First-principles data

Formula; Symmetry; Theory; E_ST(h⁺) [eV]; Position of the hole polaron level relative to the valence band edge [eV]
Rb6K2Na3InAl4F24; R-3m, rhombohedral; DFT-r2SCAN; 1.65; 3.29